DFT results

cubic RbClO4 (F-43m)
functional: rev-vdW-DF2
mass density: 2.78 g/cc
observed: RbClO4 (Pnma): density = 3.01 g/cm³

KAcZr2O6 (Cm)
functional: PBEsol
mass density: 6.44 g/cc

TcSiP (Cmc2_1)
functional: r²SCAN
mass density: 6.08 g/cc
cohesive energy: 5.22 eV/atom
density of states at the Fermi level: 0.073 per eV per atom

CrWO3 (R-3)
functional: r²SCAN+U
mass density: 8.76 g/cc
energy relative to competing phases: 127 meV per atom